DFT results

crystal & space group & case & theory & remark & result \\
\hline
hexagonal Al3BC & P63/mmc & conduction electrons & r²SCAN + SOC & The undoped crystal's own electrons and holes change the coefficient by 10 μV/K or more up to 10¹⁹ per cm³ at 900 K, and the second set's often at heavier doping and lower temperature too. Those values hang on the gap, and on giving electrons and holes the same relaxation time. r2SCAN usually makes a gap too narrow. HSE06 gives these bands a gap of 0.99 eV & highest power factor over relaxation time (300 K) 8.7 ×10¹⁰ W/(m K² s); highest power factor over relaxation time (600 K) 30 ×10¹⁰ W/(m K² s); highest power factor over relaxation time (900 K) 62 ×10¹⁰ W/(m K² s) \\
monoclinic PtGe2Te2Se2 & C2/m & conduction electrons & HSE06 + SOC & - & highest power factor over relaxation time (with a coefficient of at least 100 microvolt per K, 300 K) 8.7 ×10¹⁰ W/(m K² s); highest power factor over relaxation time (with a coefficient of at least 100 microvolt per K, 600 K) 35 ×10¹⁰ W/(m K² s) \\